Computed values

- Ti3Mo4RuN8 in Cm, neutral Mo vacancy (site 2 of 4), 32-atom cell: DFT (PBEsol) electronic DOS in a window of about ±0.4 eV centered on the Fermi energy 0.417 states/eV per atom
- Ba2InGa3Ge4 in P-4m2, No. 115, zinc on the indium site, on 1 of 4 sublattice sites: DFT (r2SCAN) electronic DOS in a window of about ±0.4 eV centered on the Fermi energy 0.294 states/eV per atom
- ReIr5 in Cmmm: DFT (PBEsol) (remark: doubtful: it relaxed to a cell whose proportions differ from the given one's by over 8%) electronic DOS in a window of about ±0.4 eV centered on the Fermi energy 0.756 states/eV per atom, maximum zone-centre phonon frequency ω_max of the modelled cell 206.8 cm-1
- Co2ZrSi2 in I4/mmm, No. 139: BEEF-vdW electronic DOS in a window of about ±0.4 eV centered on the Fermi energy 0.585 states/eV per atom
- PtPd14Bi in Amm2: DFT (r2SCAN) electronic DOS in a window of about ±0.4 eV centered on the Fermi energy 1.448 states/eV per atom
- Sn2Si5C6Ge in R3m, No. 160: optB86b-vdW electronic DOS in a window of about ±0.4 eV centered on the Fermi energy 0.097 states/eV per atom
- RuAl6Si2 in P31m, neutral Si vacancy, 27-atom cell: OFR2 electronic DOS in a window of about ±0.4 eV centered on the Fermi energy 0.373 states/eV per atom
- ZrNbMoIr in F-43m, No. 216, neutral missing molybdenum atom, supercell size: 32 atoms: hybrid DFT (HSE06) electronic DOS in a window of about ±0.4 eV centered on the Fermi energy 0.303 states/eV per atom